First-principles data

| compound | symmetry | theory | remark | result |
|---|---|---|---|---|
| tetragonal yttrium tantalate | I4_1/a, No. 88 | r2SCAN meta-GGA | has imaginary modes | min. phonon freq. (imag. as negative) -23 cm-1; frequency of the highest phonon mode 837 cm-1 |
| Pd2Ir2S5 | P1, No. 1 | r2SCAN+rVV10 | - | computed band gap 0.00 eV |
| MgZn4O5 | Cmc21 | r2SCAN meta-GGA | - | elastic shear modulus 44 GPa; Young's modulus 119 GPa |
| monoclinic copper germanium sulfide | - | HSE06 hybrid DFT | - | G_iso 35.0 GPa; isotropic modulus of elasticity E 90.7 GPa; polycrystalline Poisson's ratio ν 0.294; single-crystal elastic constant C11 130 GPa; single-crystal elastic constant C12 48.0 GPa; single-crystal elastic constant C13 40.7 GPa |